SevenNet-0 (machine-learned potential) gives Mn2CoMg (F-43m, no. 216) (remark: not the ground state) a second-order elastic constant C11 of 33.89 GPa, a second-order elastic constant C12 of 44.75 GPa and a second-order elastic constant C44 of 13.61 GPa.
SevenNet-0 (machine-learned potential) predicts that ScAu4Sn (F-43m) has a second-order elastic constant C11 of 108.0 GPa, a second-order elastic constant C12 of 95.27 GPa and a second-order elastic constant C44 of -15.88 GPa.
PBEsol predicts that VTaSi (P4/nmm) (remark: doubtful: the cell is unstable against strain in DFT) has a second-order elastic constant C11 of 164.4 GPa, a second-order elastic constant C12 of 266.9 GPa, a second-order elastic constant C13 of 100.8 GPa, a second-order elastic constant C33 of 392.5 GPa and a second-order elastic constant C44 of 47.03 GPa.
SOGGA11 predicts that Ba2UCuO6 (Fm-3m, no. 225) (remark: doubtful: the cell is unstable against strain in DFT) has a second-order elastic constant C11 of 10.20 GPa, a second-order elastic constant C12 of 115.8 GPa and a second-order elastic constant C44 of 40.02 GPa.